DFT results

- MgHfB4 in P6/mmm: r²SCAN electrical resistivity due to phonon scattering at 300 K in the direction of highest conductivity, calculated with r²SCAN 6.46 μΩ·cm
- trigonal Ge1 Si1 Ta1 in P3$_2$12: r²SCAN electrical resistivity due to phonon scattering at 300 K in the direction of highest conductivity, calculated with r²SCAN 36.76 μΩ·cm